We ran r2SCAN meta-GGA on GaVRu2 (space group Fm-3m, cubic) and found that its unscreened plasma energy of free electrons is 2.13 eV, its lowest plasmon is 17.03 eV, its sunlight absorbed by an opaque piece is 39 %, its daylight through a 10 nm film is 6 % and its mean interband ε2 from 800 to 2500 nm is 8.9.

When Ga3ZnCu (space group C2/m, monoclinic) is calculated with r2SCAN meta-GGA, the unscreened plasma energy of free electrons is 8.31 eV, the least unscreened plasma energy over polarisations is 7.40 eV, the lowest plasmon is 13.62 eV, the plasmonic quality −ε1/ε2 at 633 nm is 1.1, the sunlight absorbed by an opaque piece is 17 % and the daylight through a 10 nm film is 13 %.

We ran r2SCAN meta-GGA on Zr3LaBa4O12 (space group Im-3m, cubic) and found that its unscreened plasma energy of free electrons is 2.08 eV, its lowest plasmon is 1.11 eV, its width of clear window above plasmon is 3.83 eV, its sunlight absorbed by an opaque piece is 82 %, its daylight through a 10 nm film is 97 % and its mean interband ε2 from 800 to 2500 nm is 0.57.

We ran r2SCAN meta-GGA on Pt2CaGe2 (space group P4/nmm, tetragonal) and found that its unscreened plasma energy of free electrons is 4.88 eV, its least unscreened plasma energy over polarisations is 2.04 eV, its lowest plasmon is 15.05 eV, its plasmonic quality −ε1/ε2 at 633 nm is 0.85, its sunlight absorbed by an opaque piece is 34 % and its daylight through a 10 nm film is 38 %.

We ran r2SCAN meta-GGA on FeZr6Ge2 (space group P-62m, hexagonal) and found that its unscreened plasma energy of free electrons is 2.73 eV, its least unscreened plasma energy over polarisations is 2.18 eV, its lowest plasmon is 17.13 eV, its plasmonic quality −ε1/ε2 at 633 nm is 0.01, its sunlight absorbed by an opaque piece is 43 % and its daylight through a 10 nm film is 24 %.

We ran r2SCAN meta-GGA on Zn4Zr (space group Imma, orthorhombic) and found that its unscreened plasma energy of free electrons is 3.94 eV, its least unscreened plasma energy over polarisations is 3.70 eV, its lowest plasmon is 14.35 eV, its plasmonic quality −ε1/ε2 at 633 nm is 0.14, its sunlight absorbed by an opaque piece is 43 % and its daylight through a 10 nm film is 26 %.

We ran r2SCAN meta-GGA on Al5FeLa (space group P4/mmm, tetragonal) and found that its unscreened plasma energy of free electrons is 2.68 eV, its least unscreened plasma energy over polarisations is 2.61 eV, its lowest plasmon is 14.76 eV, its plasmonic quality −ε1/ε2 at 633 nm is 0.05, its sunlight absorbed by an opaque piece is 41 % and its daylight through a 10 nm film is 20 %.

We ran r2SCAN+rVV10 on AlLa2CaN (space group P4/mmm, tetragonal) and found that its unscreened plasma energy of free electrons is 1.87 eV, its lowest plasmon is 11.15 eV, its sunlight absorbed by an opaque piece is 53 %, its daylight through a 10 nm film is 29 %, its width of hyperbolic range is 0.00 eV and its mean interband ε2 from 800 to 2500 nm is 19.

When ZnRhNiZr (space group F-43m, cubic) is calculated with r2SCAN meta-GGA, the unscreened plasma energy of free electrons is 4.99 eV, the lowest plasmon is 8.76 eV, the sunlight absorbed by an opaque piece is 44 %, the daylight through a 10 nm film is 26 % and the mean interband ε2 from 800 to 2500 nm is 26.

When Ga4Pt3NiLa2 (space group P-4m2, tetragonal) is calculated with r2SCAN meta-GGA, the unscreened plasma energy of free electrons is 4.23 eV, the least unscreened plasma energy over polarisations is 2.51 eV, the lowest plasmon is 13.59 eV, the plasmonic quality −ε1/ε2 at 633 nm is 0.28, the sunlight absorbed by an opaque piece is 38 % and the daylight through a 10 nm film is 32 %.

When ordered Hf0.125Zr0.75Ti0.125 (space group Amm2, orthorhombic) is calculated with r2SCAN meta-GGA, the unscreened plasma energy of free electrons is 3.71 eV, the lowest plasmon is 9.66 eV, the plasmonic quality −ε1/ε2 at 633 nm is 0.15, the sunlight absorbed by an opaque piece is 37 %, the daylight through a 10 nm film is 16 % and the width of hyperbolic range is 0.00 eV.

When Ca2PdGa3Al4 (space group P-4m2) is calculated with r2SCAN meta-GGA, the unscreened plasma energy of free electrons is 4.43 eV, the least unscreened plasma energy over polarisations is 2.70 eV, the lowest plasmon is 13.65 eV, the sunlight absorbed by an opaque piece is 42 %, the daylight through a 10 nm film is 17 % and the width of hyperbolic range is 0.00 eV.